Crystal & Space group & Theory & Hole effective mass along the a axis [m0] & b-axis hole mass mh,b [m0] \\
\hline
CsK2HgBr5 & Immm & r²SCAN+rVV10 & 0.44 & 1.9 \\